Simulation summary

## Ba3NaO6Ta (space group R-3c), O monovacancy
DD-RSH-CAM results
remark: further charges may be stable
double donor level (2+/1+) above E_v: 4.03 eV
double donor level (2+/1+) below E_c: 2.31 eV
donor level (1+/0) above E_v: 5.13 eV
donor ionization energy (1+/0): 1.21 eV